| formula | space group | case | functional | remark | result |
|---|---|---|---|---|---|
| P-3m1 HfSe2(0001) on C2/c Bi2Ti4O11(201), fit 2 | - | - | r2SCAN+rVV10 | - | W_sep 0.557 J/m^2; shortest nearest-neighbor distance across the interface 1.96 angstrom; interface dipole potential 0.758 eV |
| non-crystalline Al0.55Si0.45O1.05N0.45 | - | - | r2SCAN+rVV10 | a learned potential made the glass | mass per unit volume 2.93 g/cm^3 |
| BaAg2SiTeS3 | P1 | - | r2SCAN+rVV10 | - | bulk modulus 38 GPa |
| Rh3Al | P4/mbm | Pb-on-Al substitution (PbAl), 1 in 8 | r2SCAN | - | substitution energy 2.63 eV |
| ScMgAl | P63/mmc | - | r2SCAN | - | heat of formation -0.28 eV per atom |
| La2ScIr4Ge3 | P-4m2 | - | r2SCAN | - | atomic volume 19.2 Å3/atom |
| Mg2ZnCdTe4 | Pm | - | SCAN | - | calculated minimum direct energy gap 1.851 eV |
| Ca6InGaO2 | Fm-3m | - | N12 | - | minimum optical phonon frequency ω_min at the Γ point (imaginary modes negative) 55.75 cm^-1 |
| Sr2Pd3InSn4 | P-4m2 | - | r2SCAN | - | real part of the dielectric constant at a wavelength of 633 nm -4.6; imaginary dielectric function ε2(633 nm) 13 |
| CdGe2Br6 | C2/m | - | r2SCAN+rVV10 | - | hole density-of-states effective mass 3.8 m₀; NV (300 K) 1.9e+20 cm⁻³; energy separation between the two highest valence bands 0.01 eV |
| KZnScS3 | Cmcm | (130) surface | r2SCAN | - | E_surf 0.39 J/m^2 |
| La2Rh3PdGa4 | P-4m2 | - | r2SCAN | - | ρ × λ (worst axis) 30.0 ×10⁻¹⁶ Ω m² |